| formula | space group | method | result |
|---|---|---|---|
| FeAsO4 | Imma | r2SCAN+U | elastic constant (C11) 155 GPa; elastic constant (C12) 45.6 GPa; elastic constant (C13) 43.6 GPa; elastic constant (C22) 200 GPa; elastic constant (C23) 61.7 GPa; elastic constant (C33) 207 GPa |
| Y5Al4 | P21/c | r²SCAN | elastic constant (C46) -9.5 GPa |
| Ca2YNbO6 | C2/m | r²SCAN | elastic constant (C11) 275 GPa; elastic constant (C12) 68.0 GPa; elastic constant (C13) 113 GPa; elastic constant (C22) 256 GPa; elastic constant (C23) 118 GPa; elastic constant (C33) 270 GPa |
| Ge3N4 | I-43d | r²SCAN | elastic constant (C11) 291 GPa; elastic constant (C12) 164 GPa; elastic constant (C44) 163 GPa |
| La4Bi3N2 | C2/m | r2SCAN+rVV10 | elastic constant (C46) 12.3 GPa |
| CaNiP2O7 | P-1 | r2SCAN+U | elastic constant (C44) 44.7 GPa; elastic constant (C55) 69.2 GPa; elastic constant (C66) 52.5 GPa; elastic constant (C14) 5.3 GPa; elastic constant (C15) -5.4 GPa; elastic constant (C16) -5.7 GPa |
| Y3NiRh2In3 | P-62m | r²SCAN | elastic constant (C11) 144 GPa; elastic constant (C12) 77.8 GPa; elastic constant (C13) 86.9 GPa; elastic constant (C33) 126 GPa; elastic constant (C44) 54.5 GPa |
| GaSbO4 | I41md | r²SCAN | elastic constant (C11) 437 GPa; elastic constant (C12) 13.2 GPa; elastic constant (C13) 153 GPa; elastic constant (C33) 449 GPa; elastic constant (C44) 113 GPa; elastic constant (C66) 50.4 GPa |
| Ta2PdSe2S4 | C2/m | r2SCAN+rVV10 | elastic constant (C46) -2.8 GPa |
| Bi3B6O14 | P1 | r²SCAN | elastic constant (C24) -18.8 GPa; elastic constant (C25) -7.1 GPa; elastic constant (C26) -15.8 GPa; elastic constant (C34) 12.8 GPa; elastic constant (C35) -10.4 GPa; elastic constant (C36) -4.7 GPa |
| MgPt2Cu | P4/mmm | r²SCAN | elastic constant (C11) 247 GPa; elastic constant (C12) 146 GPa; elastic constant (C13) 144 GPa; elastic constant (C33) 204 GPa; elastic constant (C44) 90.6 GPa; elastic constant (C66) 111 GPa |
| K2Hf(PO4)2 | P-3 | r²SCAN | elastic constant (C11) 82.8 GPa; elastic constant (C12) 3.1 GPa; elastic constant (C13) 36.1 GPa; elastic constant (C33) 97.7 GPa; elastic constant (C44) 18.8 GPa; elastic constant (C14) 5.7 GPa |
| C3H3N7O3 | P-1 | r2SCAN+rVV10 | elastic constant (C24) 2.8 GPa; elastic constant (C25) 2.2 GPa; elastic constant (C26) -2.2 GPa; elastic constant (C34) -5.9 GPa; elastic constant (C35) -1.5 GPa; elastic constant (C36) -0.9 GPa |
| Ni2Rh2IrPt2 | C2/m | r²SCAN | elastic constant (C11) 396 GPa; elastic constant (C12) 198 GPa; elastic constant (C13) 140 GPa; elastic constant (C22) 350 GPa; elastic constant (C23) 212 GPa; elastic constant (C33) 372 GPa |
| Hg3HfO2F6 | R-3m | r2SCAN+rVV10 | elastic constant (C11) 159 GPa; elastic constant (C12) 86.0 GPa; elastic constant (C13) 37.6 GPa; elastic constant (C33) 77.7 GPa; elastic constant (C44) 12.0 GPa; elastic constant (C14) 1.2 GPa |
| C6H6Cl2FeN2S2 | C2/c | r2SCAN+rVV10 | elastic constant (C46) -1.4 GPa |
| Cs2TlZn3F12 | R-3m | r²SCAN | elastic constant (C11) 97.5 GPa; elastic constant (C12) 41.8 GPa; elastic constant (C13) 31.8 GPa; elastic constant (C33) 63.9 GPa; elastic constant (C44) 23.5 GPa; elastic constant (C14) 1.3 GPa |
| Sr2Co2CP2 | C2/m | r²SCAN | elastic constant (C44) 52.6 GPa; elastic constant (C55) 49.6 GPa; elastic constant (C66) 45.0 GPa; elastic constant (C15) -2.1 GPa; elastic constant (C25) 15.7 GPa; elastic constant (C35) -14.0 GPa |
| C20H12Ag2O4 | C2/c | r2SCAN+rVV10 | elastic constant (C11) 11.2 GPa; elastic constant (C12) 3.4 GPa; elastic constant (C13) 9.7 GPa; elastic constant (C22) 137 GPa; elastic constant (C23) 13.5 GPa; elastic constant (C33) 33.8 GPa |
| Ca2NiCu3Ge4 | P-4m2 | r²SCAN | elastic constant (C11) 134 GPa; elastic constant (C12) 51.3 GPa; elastic constant (C13) 78.7 GPa; elastic constant (C33) 136 GPa; elastic constant (C44) 32.1 GPa; elastic constant (C66) 34.5 GPa |
| SiPN3 | P21 | r²SCAN | elastic constant (C44) 76.5 GPa; elastic constant (C55) 90.6 GPa; elastic constant (C66) 154 GPa; elastic constant (C15) 3.4 GPa; elastic constant (C25) -2.4 GPa; elastic constant (C35) -1.1 GPa |
| Ca4Pd5P5 | Cmcm | r²SCAN | elastic constant (C11) 181 GPa; elastic constant (C12) 110 GPa; elastic constant (C13) 50.7 GPa; elastic constant (C22) 187 GPa; elastic constant (C23) 62.0 GPa; elastic constant (C33) 126 GPa |
| Sn3Sb4 | P-43m | r2SCAN+rVV10 | elastic constant (C11) 52.4 GPa; elastic constant (C12) 25.7 GPa; elastic constant (C44) 22.4 GPa |
| Ba3CoSn2O9 | P-3m1 | r2SCAN+U | elastic constant (C11) 280 GPa; elastic constant (C12) 97.6 GPa; elastic constant (C13) 85.0 GPa; elastic constant (C33) 291 GPa; elastic constant (C44) 79.1 GPa; elastic constant (C14) 16.6 GPa |